Compound	Space group	Functional	Result
spinel CdIn2S4	-	r²SCAN	volume of the unit cell 1299 Å³; number of formula units Z 8; volume per atom 23.20 Å³
TaHfC2	R-3m	DFT-LDA	volume of the unit cell (hexagonal axes, 12 atoms) 135.7 Å³
Mg2CdHgSe4	Pm	MACE-MPA-0 (machine-learned potential)	volume of the unit cell 241.8 Å³; number of atoms in the cell 8
CaY2O4	Fd-3m	GGA-PBEsol	volume of the unit cell (56 atoms) 868.6 Å³
HfRhNiCu	Pmmm	WC	volume of the unit cell (Z = 1) 54.44 Å³; volume per atom 13.61 Å³
Sr2Ti3O8	Cmm2	HSE	volume of the unit cell (26 atoms) 307.3 Å³; volume per atom 11.82 Å³
AlRhH6	R-3m	revTPSS	volume of the unit cell (hexagonal axes) 160.7 Å³; number of formula units Z 3
CrMnNi14	P4/mmm	r²SCAN	volume of the unit cell (16 atoms) 173.8 Å³
Ba2GeO4	Pnma	SevenNet-0 (machine-learned potential)	volume of the unit cell (28 atoms) 496.9 Å³
NbWRuC	P-6m2	SevenNet-l3i5 (machine-learned potential)	volume of the unit cell (Z = 2) 108.0 Å³
AlFe3Co	Cm	GGA-PBE	volume of the unit cell (10 atoms) 117.9 Å³; volume per atom 11.79 Å³
Sb3InS3Se3	R3m	PET-OMAD-S+D3(BJ) (machine-learned potential)	volume of the unit cell (hexagonal axes, Z = 3) 694.5 Å³
LiPbCrF6	P-31c	PBE+U	volume of the unit cell 258.5 Å³; number of atoms in the cell 18
Mg2Ge	I4/mcm	GGA-PBEsol	volume of the unit cell 245.7 Å³; number of formula units Z 4
cubic GaSb	-	GGA-PBE	volume of the unit cell 240.1 Å³; number of atoms in the cell 8
CdCrS2	R3m	PET-OMat-S (machine-learned potential)	volume of the unit cell (hexagonal axes) 279.4 Å³; number of atoms in the cell 12